First-principles data

Formula & Space group & Functional & Result \\
\hline
palladium monotelluride & F-43m & DFT (PBEsol) & unit cell volume 210.0 Å³; number of atoms in the cell 8 \\
Ba1 N2 Zr1 & I-42d & hybrid DFT (HSE06) & unit cell volume (16 atoms) 308.8 Å³; volume per atom 19.30 Å³ \\
Ga2 Rh1 & Fm-3m & DFT-LDA & unit cell volume 195.6 Å³; number of atoms in the cell 12 \\
Ba3 Ge2 Si2 & Immm & PET-MAD-S 1.6 (machine-learned potential) & volume of the unit cell (14 atoms) 412.1 Å³; volume per atom 29.43 Å³ \\
titanium nitride & - & DFT (PBEsol) & volume of the conventional unit cell (Z = 4) 74.42 Å³ \\
titanium disilicide & Fm-3m & PET-OMat-S (machine-learned potential) & volume of the unit cell (12 atoms) 209.3 Å³; volume per atom 17.45 Å³ \\
Cr8 Mo1 & I4/mmm & hybrid DFT (HSE06) & unit cell volume (Z = 2) 209.5 Å³ \\
Bi1 In2 S4 Sb1 & P2/m & DFT (PBEsol) & unit-cell volume (8 atoms) 197.3 Å³ \\